Calculated properties

[DFT (r2SCAN)] AgCd2AlO4 in I-42m, tetragonal: mean Ag on-site force constant = 43 N/m, mean Cd on-site force constant = 147 N/m, mean Al on-site force constant = 422 N/m, mean O on-site force constant = 207 N/m
[LAK] Ni2CuAl in Pmmm, orthorhombic: atomic volume = 11.8 Å^3/atom
[r2SCAN + SOC] ZnBeSe2 in Cm, monoclinic, hole-type charge carriers: S at carrier concentration 1e+18 cm⁻³ and T = 600 K = 571 μV K⁻¹, S at carrier concentration 1e+19 cm⁻³ and T = 600 K = 376 μV K⁻¹, S at carrier concentration 1e+20 cm⁻³ and T = 600 K = 204 μV K⁻¹, S at carrier concentration 1e+21 cm⁻³ and T = 600 K = 87 μV K⁻¹
[DFT (r2SCAN)] NbVMn2 in Fm-3m, cubic: stiffness matrix element C11 = 184 GPa, stiffness matrix element C12 = 55.4 GPa, stiffness matrix element C44 = 56.4 GPa
[DFT (PBEsol)] Ru5Ni2 in R-3m, (11-20) surface, 4.0 Å film: E_vac − EF = 4.48 eV
[r2SCAN+U shifted to the HSE06 gap] CrTiTaO6 in P42nm, tetragonal: refractive index extrapolated to infinite wavelength = 2.28, optical dielectric constant = 5.20, refractive index at 589 nm = 2.36, Δn(λ → ∞) = 0.136, refractive-index anisotropy at 589 nm = 0.146, reciprocal dispersive power = 21
[DFT (r2SCAN)] K2RuBr6 in Fm-3m: DOS within ~0.2 eV of EF = 0.622 states/eV per atom, spin polarization around the Fermi energy = -100 %, max. atomic spin moment ms = 1.453 μB
[DFT (r2SCAN)] Ca2Au5Al3 in Cmc21, orthorhombic: product of resistivity and electron mean free path along the least favourable axis = 38.1 ×10⁻¹⁶ Ω m²